{"compound": "CdK₂O₇P₂", "space_group": "C2/c", "system": "holes", "method": "HSE06 + spin-orbit coupling", "maximum PF/τ at room temperature [×10¹⁰ W/(m K² s)]": 5.7, "maximum PF/τ at 600 K [×10¹⁰ W/(m K² s)]": 12, "maximum PF/τ at 900 K [×10¹⁰ W/(m K² s)]": 14}
{"compound": "HfSbV", "space_group": "I4/mmm", "method": "DFT (r2SCAN)", "plasma frequency ωp [eV]": 2.98, "rms electron group velocity at EF [×10⁵ m/s]": 3.65, "ρ0λ product [×10⁻¹⁶ Ω m²]": 21.2, "plasma frequency along the direction where it is lowest [eV]": 2.51, "ħω_p (max) [eV]": 3.19, "ρλ product along the best axis [×10⁻¹⁶ Ω m²]": 18.6}
{"compound": "Se₃TeTi₂", "space_group": "C2/m", "method": "r²SCAN+rVV10", "density of states at the Fermi level with spin-orbit coupling [per eV per atom]": 0.28}
{"compound": "Ag₂GeTe₃", "space_group": "Cc", "method": "hybrid DFT (HSE06)", "theoretical Eg^dir [eV]": 0.49, "theoretical band gap with SOC [eV]": 0.27, "theoretical lowest direct energy gap with spin–orbit effects [eV]": 0.27, "experiment": "Ag2GeTe3 (phase not stated): band gap = 0.25 eV (existence of the compound disputed)"}
{"compound": "Y4InAl2N7", "space_group": "R3m", "method": "PET-MAD-S 1.6 (machine-learned potential)", "bulk modulus B0 [GPa]": 179}
{"compound": "Ag₂AuBi", "space_group": "Cmcm", "method": "DFT (r2SCAN)", "mean imaginary part of the interband dielectric function from 800 to 2500 nm": 46}
{"compound": "BiCl₆CsSn", "space_group": "P312", "method": "r²SCAN+rVV10", "VB1–VB2 splitting [eV]": 0.90}
{"compound": "CuGa₂Ni₂RuTa₂", "space_group": "C222", "system": "keeping the V₂CuRuNi₂Ga₂ lattice", "method": "DFT (r2SCAN)", "remark": "without LO-TO splitting", "highest Γ-point phonon frequency [cm⁻¹]": 304}
{"compound": "AgAu₂Cu", "space_group": "P4/mmm", "method": "DFT (r2SCAN)", "dimensionless electron–phonon coupling (EPC) strength λ": 0.19, "relative contribution of the three lowest phonon branches to λ [%]": 43, "superconducting Tc [K]": 0.00, "anisotropic Tc [K]": 0.00, "electronic specific heat coefficient γ including electron-phonon enhancement [mJ/(K² mol of formula units)]": 3.0, "total density of states at EF (spin up + spin down) [per eV per atom]": 0.27}
{"compound": "CuIr₄Sc₅", "space_group": "P4/mmm", "system": "193Ir Mössbauer spectrum", "method": "DFT (r2SCAN)", "⟨δ⟩ relative to Ir metal [mm/s]": 1.26}
{"compound": "Li₇N₁₆Ta₁₁", "space_group": "P2/c", "method": "DFT (r2SCAN)", "modulus of rigidity (G) [GPa]": 173, "Young's modulus [GPa]": 411}
{"compound": "AlBi₂Y₅", "space_group": "Pbam", "method": "r²SCAN+rVV10", "density of states at the Fermi level with spin-orbit coupling [per eV per atom]": 0.53}
{"compound": "Al₂CNb₃", "space_group": "P4₁32", "method": "DFT (r2SCAN)", "C_abs/V of a small sphere in water (400–700 nm) [μm²/μm³]": 12, "C_abs/V of a small sphere in water (700–1350 nm) [μm²/μm³]": 3.8}
{"compound": "LaRhCuP2", "space_group": "I-4m2", "method": "DFT (r2SCAN)", "unscreened Drude plasma energy [eV]": 3.81, "minimum Drude plasma frequency over polarization directions [eV]": 3.62, "lowest volume plasmon energy Ep [eV]": 15.92, "interband absorption edge [eV]": 0.37, "solar absorptivity of the opaque material [%]": 48, "visible light transmission (VLT) through a 10 nm film [%]": 29}
{"compound": "Cl₅Cs₂In", "space_group": "I4mm", "system": "point defect V(Cl)⁰ (1-fold site), 32-atom simulation cell", "method": "DD-r²SCANH", "remark": "doubtful", "theoretical maximum bandgap in the neighbourhood of the Fermi energy [eV]": 3.539}
{"compound": "Al₂CaNiZn", "space_group": "I4mm", "method": "hybrid DFT (HSE06)", "density of states within about 0.2 eV of the Fermi energy [states/eV per atom]": 0.449, "shear modulus (VRH average) [GPa]": 24.03, "E_Hill [GPa]": 64.71, "elastic tensor component C11 [GPa]": 87.01, "elastic tensor component C12 [GPa]": 53.61, "elastic tensor component C13 [GPa]": 65.50}